Calculated properties

Rh2S3 (R-3c) by r²SCAN -> unit cell volume (hexagonal axes, Z = 6) 489.9 Å³